Computed values

Formula; Symmetry; Functional; Result
cubic Co₃Al; Fm3̄m, no. 225; optPBE-vdW; "cell volume 183.1 Å³; number of atoms in the cell 16"
orthorhombic V₂(CN₂)N₂; Cmc2₁, no. 36; r2SCAN; "unit cell volume 458.6 Å³; number of atoms in the cell 28"
orthorhombic Tl₃ClBr₂; Immm, no. 71; r2SCAN; "unit cell volume 431.6 Å³; number of formula units Z 2"
cubic Mg₂HgGa; Fm3̄m, no. 225; r2SCAN; "volume of the conventional unit cell 314.1 Å³; number of atoms in the cell 16; volume per atom 19.63 Å³"
orthorhombic VPt₂Ni; F222, no. 22; PBEsol; "unit cell volume 212.4 Å³; number of formula units Z 4; volume per atom 13.28 Å³"
orthorhombic FePtB₂; Imma, no. 74; PET-OMat-S (machine-learned potential); "cell volume V 151.5 Å³; number of formula units Z 4"
monoclinic CdHgZn₂Se₄; Pm, no. 6; MACE-MPA-0 (machine-learned potential); "unit cell volume 216.0 Å³; number of formula units Z 1"
orthorhombic Hf₂CoPt₂Si₄; Imm2, no. 44; MS2; volume of the conventional unit cell (18 atoms) 300.8 Å³
rhombohedral CSi₃; R3̄m, no. 166; PET-OMAD-S (machine-learned potential); "volume of the unit cell (hexagonal axes, 12 atoms) 182.8 Å³; volume per atom 15.23 Å³"
monoclinic Cd₂SSe; Cm, no. 8; PET-OMAD-S (machine-learned potential); "unit cell volume 633.6 Å³; number of formula units Z 6"
orthorhombic InAl₄P₂As₃; Imm2, no. 44; PET-MAD-S 1.6 (machine-learned potential); "unit-cell volume 457.3 Å³; number of formula units Z 2"
tetragonal strontium molybdate; -; PBEsol; "cell volume V 345.9 Å³; number of formula units Z 4"